Calculated properties

Q: What does r2SCAN+rVV10 give for P213 PtAl(100) on P63/mmc Ru(0001), fit 3?
A: The work of separation is 3.55 J/m², the shortest distance across is 2.43 Å and the contact potential is -0.579 eV.

Q: What does r2SCAN+U with independent particles and r2SCAN+U's gap give for LiPdCrO4 in Imma (gap: own, wavelength: 589, thickness: 200)?
A: The spread of the onset of absorption between polarisations is 0.05 eV, the absorption coefficient at 589 nm is 15.11 per μm, the limiting solar efficiency of a film 200 nm thick is 19.4 % and the electronic permittivity by independent particles is 7.22.

Q: What does a dielectric-dependent hybrid with spin–orbit coupling give for the β-Al0.25In0.5Ga1.25O3/β-Al0.75In0.5Ga0.75O3 heterojunction on a (010) β-Al0.25In0.5Ga1.25O3 substrate (remark: this method failed a lab check: barrier for holes)?
A: The hole barrier from the first layer into the second is 0.0697 eV.

Q: What does r2SCAN with HSE06 band edges give for a Sn-site vacancy (V_Sn) in half-Heusler SnCoTa (in the growth environment that most promotes this defect)?
A: The formation energy with Fermi level at valence band top (charge +2) is 3.52 eV.

Task: estimate the PBEsol result for Mn2Ni3Au3 in Pmmm (remark: without LO-TO splitting).
Answer: highest zone-center phonon 237 cm-1

Q: What does GAM give for Cd2RbBO3Cl2 in R32?
A: The hole mass (harmonic mean over directions) is 2.292 m_e.

Q: What does r2SCAN+rVV10 give for Ni2LaCa3 in C2/m?
A: The elastic constant (C44) is 16.6 GPa, the elastic constant (C55) is 12.3 GPa, the elastic constant (C66) is 12.1 GPa, the elastic constant (C15) is 4.2 GPa, the elastic constant (C25) is -3.0 GPa and the elastic constant (C35) is 2.3 GPa.

Q: What does r2SCAN+U give for FeCuAg2O4 in P2/m?
A: The volume is 12.1 Å³/atom.